Simulation summary

Ta6Cr2FeCo3 (Immm); DFT (PBEsol); volume of the conventional unit cell: 337.4 Å³; number of atoms in the cell: 24; volume per atom: 14.06 Å³
ordered PbZr0.5Hf0.5O3 (P4/mmm); MACE-MPA-0 (machine-learned potential); volume of the conventional unit cell (10 atoms): 146.4 Å³; volume per atom: 14.64 Å³
SrNiSiGe2 (Fmm2); HSE12s; unit cell volume (Z = 4): 363.0 Å³; volume per atom: 18.15 Å³
LaGaAl3 (Fmm2); HISS; unit cell volume: 412.1 Å³; number of formula units Z: 4
NaSr2Fe3O6 (Fmmm); PBE+U; volume of the conventional unit cell: 1383 Å³; number of atoms in the cell: 96; volume per atom: 14.41 Å³
Sc6AgZn3 (P21/m); r2SCAN meta-GGA; unit-cell volume (Z = 2): 401.2 Å³
BiMg2MnO6 (R3); r²SCAN+U; cell volume V (hexagonal axes): 331.2 Å³; number of formula units Z: 3
Al2Cr2O9 (P-3m1); r²SCAN+rVV10; unit cell volume: 219.2 Å³; number of formula units Z: 1; volume per atom: 16.86 Å³